We ran r²SCAN on neutral Vac_Ni in CeMgNi4 (F-43m) (Ni-rich growth conditions) and found that its formation enthalpy is 1.8 eV.
We ran r²SCAN on neutral W_i in ditungsten trinitride (W2N3) (Cm) (W-rich limit, 30-atom supercell) (remark: doubtful) and found that its formation enthalpy is 2.1 eV.
When a neutral S vacancy (site 3 of 6) in HfNbPtS6 (P3m1) (36-atom cell, from the pure elements) is calculated with rVV10, the formation enthalpy is 2.3 eV.